Computed values

formula	space group	system	functional	result
EuIBr	Pnma	at 300 K	r2SCAN+rVV10	50% thermal conductivity accumulation frequency at 100 nm grain size 40 cm-1; 90% thermal conductivity accumulation frequency at 100 nm grain size 77 cm-1
V6MoRh	Cmmm	-	r2SCAN	reflectance at 450 nm 56 %; reflectance at 550 nm 59 %; reflectance at 633 nm 62 %; reflectance at 650 nm 63 %